[r2SCAN] L12 Al3Sc: cell volume = 68.23 Å³, number of atoms in the cell = 4